DFT results

[r2SCAN meta-GGA] Ta2CrFe (No. 63): absolute value of the nuclear quadrupole coupling constant of chromium = 15.0 MHz, highest Cr NQR frequency = 7.72 MHz, electric field gradient Vzz at Fe = 2.47 ×10²¹ V/m², ηQ(Fe) = 0.64
[r2SCAN+rVV10] YCu3Te3 (R-3): shear modulus = 16 GPa, elastic modulus (E) = 44 GPa
[r2SCAN meta-GGA] Cu3PSe2S2 (No. 31), (100)-oriented surface, terminated by a half-occupied layer of Cu, with S beneath: mean in-plane tensile surface stress = 0.7 N/m
[BEEF-vdW] columbium carbide (No. 187): density of electronic states g(E) within roughly 0.2 eV on either side of the Fermi level = 0.852 states/eV per atom, mean Fermi velocity ⟨vF⟩ = 3.508 10⁵ m/s